With r2SCAN+rVV10, we obtain for (H3O)KSO4 (Pna21, #33) a volume of the unit cell of 454.0 Å³ and a number of atoms in the cell of 40.

With r2SCAN+SOC, we obtain for La2Ir2ZnPd (C2/m, #12) a cell volume V (12 atoms) of 231.1 Å³.